Within r2SCAN, intermetallic TiMn12 (P-4m2) is found to have a volume of 14.9 Å³/atom.
Within r2SCAN, intermetallic RhPt6Cu2 (P42/mnm) is found to have a unscreened plasma energy of free electrons of 3.11 eV, a least unscreened plasma energy over polarisations of 2.91 eV, a plasmonic quality −ε1/ε2 at 633 nm of 0.77, a sunlight absorbed by an opaque piece of 25 %, a daylight through a 10 nm film of 15 % and a width of hyperbolic range of 0.00 eV.
copper magnesium oxide (CuMg2O3) (C2/m) (calculated at 600 K) was studied in r2SCAN, where its median free path (heat carriers) equals 25 nm, its median speed (heat carriers) equals 4.5 km/s and its median lifetime (heat carriers) equals 5.0 ps.
LaMnZn11 (C2/m) was studied in r2SCAN (remark: metallic, and in good metals electrons carry most of the heat), where its bulk over shear modulus equals 1.61, its longitudinal sound speed equals 4.62 km/s, its transverse sound speed equals 2.70 km/s, its mean sound speed equals 2.99 km/s, its Debye temperature equals 354 K and its minimum lattice thermal conductivity equals 0.88 W/(m K).
Within r²SCAN+U and HSE06, beta-cobalt sulfate is found to have a highest polar longitudinal frequency of 1246 cm-1.
Within r²SCAN and r²SCAN+rVV10, scandium indium sulfide (ScInS3) (Cmc21) is found to have a highest polar longitudinal frequency of 406 cm-1.
Within r2SCAN, Sr5Ga2Ge (I4/mcm) is found to have a volume of 34.1 Å³/atom.
A neutral Fe vacancy in fct iron platinum was studied in r2SCAN, where its change of the net moment by a vacancy equals -1.93 μB.
C16H16CuN4O8 (P-1) was studied in r²SCAN+rVV10, where its energy of formation equals -0.39 eV/atom.
Within r2SCAN, intermetallic Ba2Ag3Ga4Sn (P-4m2) is found to have a states at the Fermi level per eV per atom of its element (Ba 5d) of 0.60, a states at the Fermi level per eV per atom of its element (Ag 4d) of 0.072, a states at the Fermi level per eV per atom of its element (Ga 4s) of 0.049, a states at the Fermi level per eV per atom of its element (Ga 4p) of 0.61, a states at the Fermi level per eV per atom of its element (Sn 5s) of 0.043 and a states at the Fermi level per eV per atom of its element (Sn 5p) of 0.25.
Within r²SCAN shifted to the HSE06 gap, Na2Cu5Si4O14 (P-1) is found to have a refractive index at long wavelengths of 1.73, an electronic permittivity of 2.99, a refractive index at 589 nm of 1.76, a birefringence at long wavelengths of 0.141, a birefringence at 589 nm of 0.165 and a Abbe number of 27.
Within r²SCAN + SOC, electron carriers in indium tin fluoride (InSnF3) (Cm) is found to have a Seebeck coefficient at 300 K (doping 1e+18 per cm³) of -593 μV/K, a Seebeck coefficient at 300 K (doping 1e+19 per cm³) of -396 μV/K, a Seebeck coefficient at 300 K (doping 1e+20 per cm³) of -209 μV/K and a Seebeck coefficient at 300 K (doping 1e+21 per cm³) of -72 μV/K.
Within r²SCAN+rVV10, P-62m Pd2Si(11-21) on F-43m AlSb(110) (remark: this method failed a lab check: work of separation) is found to have a work of separation of 1.40 J/m².
Within r2SCAN, Zr2IrZn (P21/m) is found to have a nearest neighbours (Zr–Ir) of 2.68 Å and a nearest neighbours (Ir–Zn) of 2.76 Å.
intermetallic Ni3Pt2Ga2 (C2/m) was studied in r2SCAN, where its elastic constant (C44) equals 62.6 GPa, its elastic constant (C55) equals 66.7 GPa, its elastic constant (C66) equals 96.6 GPa, its elastic constant (C15) equals -16.8 GPa, its elastic constant (C25) equals -6.4 GPa and its elastic constant (C35) equals -4.6 GPa.
CoCr2Se3S (Cm) was studied in r2SCAN, where its mean on site force constant (Co) equals 67 N/m, its mean on site force constant (Cr) equals 162 N/m, its mean on site force constant (Se) equals 134 N/m and its mean on site force constant (S) equals 149 N/m.
intermetallic Zr2ZnIn (P4/mmm) was studied in r2SCAN, where its volume equals 20.1 Å³/atom.
Within r²SCAN+U, Ba2La3Cr3Ti2O15 (Cmmm) is found to have a volume of 12.1 Å³/atom.
potassium lead chromium bromide (KPb2CrBr8) (P2/m) was studied in r²SCAN+U+rVV10 shifted to the HSE06 gap, where its refractive index at 589 nm (along b) equals 2.22, its refractive index at 589 nm (at 41° from c) equals 2.26 and its refractive index at 589 nm (at 42° from a) equals 2.33.
Tl2H2I3Br (Fmm2) was studied in HSE06, where its computed smallest direct gap equals 2.624 eV.
LaNbVSi2C (P4/mmm) ((2+2) SL) was studied in WC, where its density of states within about 0.4 eV of the Fermi level equals 0.611 states/eV per atom.
Within PBEsol, half-Heusler titanium cobalt antimonide is found to have a volume of 16.4 Å³/atom.
Within r2SCAN, strontium manganese nitride (Sr5Mn2N6) (C2/c) is found to have an electron mass (at 6° from the normal to the ab plane) of 0.60 m_e, an electron mass (at 6° from a) of 0.71 m_e and an electron mass (along b) of 2.0 m_e.
Within r2SCAN, Cs2NiAs2 (Cmcm) is found to have a volume of 32.4 Å³/atom.